Formula & Case & Method & Remark & Average distance from the dopant site to its 4 nearest neighbors [Å] \\
\hline
chalcopyrite zinc germanium arsenide & tellurium incorporated on the zinc sublattice (Te(Zn)), 1/8 substitution & r²SCAN & doubtful: a label or description may not fit the structure that was computed & 2.892 \\